DFT results

Calculations on Hf2N2S in P-3m1 (at 600 K) with r2SCAN yield a lattice thermal conductivity within one 100 nm grain (a) of 5.8 W/(m K), a lattice thermal conductivity within one 100 nm grain (b) of 5.8 W/(m K) and a lattice thermal conductivity within one 100 nm grain (c) of 2.4 W/(m K).
With HSE06, we obtain for the sodium rhodium fluoride Na3RhF6 in P21/c a calculated least direct gap of 4.68 eV and a calculated band gap with spin-orbit coupling of 4.61 eV.
Calculations on the calcium aluminum silicide Ca3Al4Si2 in P-62m with r2SCAN yield a permittivity at 633 nm (ε1) of 2.3 and a permittivity at 633 nm (ε2) of 27.
Calculations on a (110) slab of chalcopyrite BeSiN2 with r2SCAN+rVV10 yield a surface ionization energy of 6.40 eV.